GeSi<sub>5</sub>C<sub>2</sub> in Amm2 was studied in DFT (r2SCAN), where its cell volume (16 atoms) equals 241.9 Å³. Co2GaAl in P4/mmm was studied in optB88-vdW, where its unit cell volume equals 47.19 Å³ and its number of formula units Z equals 1. Within DFT (r2SCAN), Ca<sub>2</sub>Rh<sub>3</sub>IrSb<sub>4</sub> (calcium rhodium iridium antimonide) in P-4m2 is found to have a unit cell volume (10 atoms) of 211.9 Å³. Within DFT (r2SCAN), Pt<sub>8</sub>Li intermetallic in I4/mmm is found to have a unit cell volume of 266.8 Å³, a number of formula units Z of 2 and a volume per atom of 14.82 Å³. MgZrPd intermetallic in P-62m was studied in hybrid DFT (HSE06), where its volume of the unit cell (Z = 3) equals 170.4 Å³ and its volume per atom equals 18.93 Å³. Within hybrid DFT (HSE06), Th2N2Te in I4/mmm is found to have a cell volume V (10 atoms) of 219.4 Å³ and a volume per atom of 21.94 Å³. Within PET-OMat-S (machine-learned potential), PbCaTe<sub>2</sub> (lead calcium telluride) in P4/mmm is found to have a unit cell volume of 136.7 Å³ and a number of formula units Z of 1. Within DFT (PBEsol), InN (indium nitride) in F-43m is found to have a volume of the conventional unit cell (8 atoms) of 124.4 Å³. Within RPBE+D3, InAlO<sub>3</sub> (indium aluminum oxide) in R32 is found to have a unit cell volume (hexagonal axes, 30 atoms) of 327.3 Å³ and a volume per atom of 10.91 Å³. Fe<sub>4</sub>SbAs in P4mm was studied in MACE-MPA-0 (machine-learned potential), where its unit cell volume equals 87.36 Å³ and its number of formula units Z equals 1. Within r2SCAN+rVV10, LiAsF<sub>6</sub> in R-3 is found to have a cell volume (hexagonal axes, Z = 3) of 263.5 Å³. Within DFT (r2SCAN), AcWO<sub>4</sub> (actinium tungsten oxide) in Cmcm is found to have a unit cell volume of 337.7 Å³, a number of atoms in the cell of 24 and a volume per atom of 14.07 Å³.